Computed values

MACE-MPA-0 (machine-learned potential) run on L10 NiPt finished: conventional cell volume (Z = 1) = 26.79 Å³
r2SCAN meta-GGA run on GeHf [No. 63] finished: unit cell volume = 144.6 Å³, number of atoms in the cell = 8, volume per atom = 18.07 Å³
r2SCAN+rVV10 run on AuBr₄Hg [No. 15] finished: volume of the conventional unit cell (24 atoms) = 714.7 Å³
DFT (PBEsol) run on GeSSn₂Te₂ [No. 156] finished: unit cell volume = 161.6 Å³, number of formula units Z = 1, volume per atom = 26.93 Å³
r2SCAN meta-GGA run on SSeTiW [No. 156] finished: unit-cell volume (4 atoms) = 62.20 Å³
SevenNet-0 (machine-learned potential) run on In2AlAs2Sb [Imm2] finished: cell volume V = 355.6 Å³, number of atoms in the cell = 12, volume per atom = 29.63 Å³
PET-OMat-S (machine-learned potential) run on Co₁₂La [No. 139] finished: unit cell volume = 327.2 Å³, number of atoms in the cell = 26, volume per atom = 12.59 Å³
r2SCAN meta-GGA run on InN₄Sc₃ [No. 139] finished: volume of the unit cell = 188.6 Å³, number of formula units Z = 2, volume per atom = 11.79 Å³
r2SCAN+U run on Cu₂FeNa₃O₆ [No. 12] finished: unit cell volume (Z = 2) = 245.5 Å³
r2SCAN meta-GGA run on Mo₅ReSe₈Y [No. 1] finished: volume of the unit cell = 317.6 Å³, number of formula units Z = 1, volume per atom = 21.17 Å³
r2SCAN+U+rVV10 run on As₂Cl₁₂Cs₄Mn [No. 166] finished: cell volume (hexagonal axes, Z = 3) = 1645 Å³
r2SCAN+rVV10 run on K₂PaSe₆Sm₂ [No. 12] finished: cell volume (22 atoms) = 706.9 Å³, volume per atom = 32.13 Å³
HSE06+D3 run on Na₂PdS₂ [No. 36] finished: cell volume (Z = 4) = 371.2 Å³
SevenNet-l3i5 (machine-learned potential) run on CoSiTi [No. 62] finished: conventional cell volume = 155.4 Å³, number of atoms in the cell = 12
HSE06 hybrid DFT run on HfO₄Sn [No. 65] finished: unit cell volume = 146.8 Å³, number of formula units Z = 2
HSE06 hybrid DFT run on GeO₁₆Sn₇ [No. 71] finished: unit cell volume (48 atoms) = 560.2 Å³